At the r2SCAN+U level, cubic TiCrLaBaO6 [F-43m, #216] (remark: has imaginary modes) shows a softest phonon mode frequency (negative if unstable) of -135 1/cm and a max. phonon frequency of 779 1/cm.

According to r2SCAN+U, orthorhombic calcium iron oxide Ca2Fe2O7 [Imma, #74] (at 300 K) has a lattice thermal conductivity κ_L of 3.1 W/(m·K), a lattice thermal conductivity κ_pure of isotopically pure material of 3.1 W/(m·K), a lattice thermal conductivity κ_L for 100 nm grains of 2.5 W/(m·K), a lattice thermal diffusivity of 1.1 mm²/s, a constant-volume heat capacity of 2.95 MJ/(m³ K) and a mode-heat-capacity-weighted average anharmonic linewidth as a percentage of frequency of 3.8.

According to r2SCAN shifted to the HSE06 gap, LiSr2OsN4 [P21/m] has a static refractive index n(0) of 3.80, an electronic contribution to the dielectric constant of 14.5, an optical constant n at 589 nm of 1.91, a long-wavelength birefringence of 0.656, a birefringence value (Δn) at λ = 589 nm of 0.532 and a threshold energy for direct absorption of 1 per micrometer of 0.86 eV.

At the r2SCAN level, the (10-11) surface of C40 TaSi2 [P6422] shows a work function of 4.66 eV. Experiment gives TaSi2 (P6222) a work function of 4.71 eV (298 K).

According to r2SCAN, tetragonal CrPd6Sn intermetallic [P4/mmm, #123] has an average volume per atom of 15.4 Å^3/atom.

According to r2SCAN, monoclinic In2Li2GeS6 [Cc, #9] has an effective mass of holes at 15° to the a-axis of 1.0 m_0, a b-axis hole effective mass of 1.6 m_0 and a hole effective mass at 15° from the normal to the ab plane of 2.5 m_0.

At the r2SCAN level, zinc-blende gallium antimonide [F-43m, #216] shows a density of 5.51 g/cm³, a formation energy with respect to competing phases of -232 meV/atom and a cohesive energy per atom of 2.92 eV per atom. Experimentally, it has a density of 5.61 g/cm³ (300 K) and a cohesive energy of 3.03 eV per atom (zincblende, 298 K, atomization enthalpy from thermochemical data).

At the r2SCAN+rVV10 level, K2Si2S5 [C2/c] shows a NN Si–S separation of 2.03 Å and a NN K–S separation of 3.14 Å.